Computed values

CaAs2O6 [P-31m], W on As's site
functional: r2SCAN with HSE06 band edges
remark: further charges may be stable
E(0/+) - E_VBM: 3.68 eV
E_CBM - E(0/+): 2.03 eV

double perovskite Ca₂ScSbO₆, Vac_O defect, site multiplicity 4, Wyckoff letter e, coordinates 0.36 0.21 0.05
functional: r2SCAN with HSE06 band edges
remark: further charges may be stable
E(+/2+) - E_VBM: 2.80 eV
E_CBM - E(+/2+): 2.99 eV
E(0/+) - E_VBM: 2.85 eV
E_CBM - E(0/+): 2.93 eV

Ba3As14 [P21/c], S on As's site, site 4e at 0.39 0.56 0.82
functional: HSE06
E(0/+) - E_VBM: 1.10 eV
E_CBM - E(0/+): 0.65 eV
E(-/0) - E_VBM: 1.39 eV
E_CBM - E(-/0): 0.37 eV

silver fluorosulfate [P2₁, monoclinic], Cd_Ag defect, site 2a: 0.21 0.53 0.22
functional: DD-RSH-CAM
E(-/+) - E_VBM: 5.68 eV
E_CBM - E(-/+): 1.69 eV

Ca₂Ti₃O₈ [C2/m, monoclinic], Caᵢ defect
functional: HSE06
remark: further charges may be stable
E(+/2+) - E_VBM: 3.87 eV
E_CBM - E(+/2+): 0.55 eV

SrMgGe [Pnma, orthorhombic], Al_Mg defect
functional: r2SCAN with HSE06 band edges
remark: further charges may be stable
E(0/+) - E_VBM: 0.39 eV
E_CBM - E(0/+): 0.01 eV

tetragonal zirconia, Ir_Zr defect
functional: HSE06
E(-/0) - E_VBM: 3.24 eV
E_CBM - E(-/0): 2.48 eV
E(3-/-) - E_VBM: 3.69 eV
E_CBM - E(3-/-): 2.03 eV

La2MgTiO6 [P21/c], Mg vacancy
functional: r2SCAN with HSE06 band edges
E(2-/2+) - E_VBM: 1.05 eV
E_CBM - E(2-/2+): 3.89 eV

amorphous MgAl2O4, Te on Al's site, mean over sites
functional: HSE06
remark: this method failed its lab check; a learned potential made the glass
E(2+/3+) - E_VBM: 1.43 eV
E_CBM - E(2+/3+): 3.75 eV
E(+/2+) - E_VBM: 0.84 eV
E_CBM - E(+/2+): 4.33 eV
E(0/+) - E_VBM: 3.89 eV
E_CBM - E(0/+): 1.29 eV

Ba4Bi2O [I4mm], interstitial Bi
functional: HSE06
remark: further charges may be stable
E(+/3+) - E_VBM: 0.10 eV
E_CBM - E(+/3+): 0.97 eV
E(0/+) - E_VBM: 0.26 eV
E_CBM - E(0/+): 0.81 eV
E(-/0) - E_VBM: 0.34 eV
E_CBM - E(-/0): 0.73 eV

hexagonal gallium nitride, (Be_Ga + Be_Ga) complex
functional: HSE06
remark: the host may rearrange around Be_Ga–Be_Ga(+1)
E(-/+) - E_VBM: 0.61 eV
E_CBM - E(-/+): 2.59 eV

silver bismuth sulfide [R3̄m, rhombohedral], Vac_S defect
functional: r2SCAN with HSE06 band edges
remark: further charges may be stable
E(0/2+) - E_VBM: 0.55 eV
E_CBM - E(0/2+): 0.56 eV